{"compound": "Y2FeGe4", "space_group": "P21", "method": "DFT (r2SCAN)", "density [g/cc]": 6.41, "energy above the lowest-energy combination of other phases [meV/atom]": 8, "cohesive energy (E_coh) [eV per atom]": 4.66, "total DOS at the Fermi energy [per eV per atom]": 0.37}
{"compound": "Al2Ge2O7", "space_group": "C2/c", "system": "N incorporated on the O sublattice (N_O), crystallographic site 8f, atomic coordinates (0.1, 0.08, 0.1)", "method": "hybrid DFT (HSE06)", "(3+/2+) triple donor level above the valence band [eV]": 0.90, "(3+/2+) triple donor level below the conduction band [eV]": 4.72, "(2+/+) double donor level above the valence band [eV]": 1.14, "(2+/+) double donor level below the conduction band [eV]": 4.48, "(+/0) donor level above the valence band [eV]": 1.74, "(+/0) donor level below the conduction band [eV]": 3.88}